DFT results

[DFT-PBEsol] ordered In0.5Al0.5Sb [Pmm2]: frequency of the lowest Γ-point optical mode (negative values denote imaginary frequencies) = 33.37 1/cm, directionally averaged linear coefficient of thermal expansion (CTE) at 300 K = 3.248 10⁻⁶/K, Grüneisen coefficient at a temperature of 300 K = 0.383, C_P(T = 300 K) = 47.08 J/(mol K), entropy at 298.15 K = 79.42 J/(mol K)
[PBEsol, harmonic, at constant volume] ordered Sc0.5Ga0.5N [Pna21]: harmonic C_v(298 K) from PBEsol = 36.8 J/(mol K)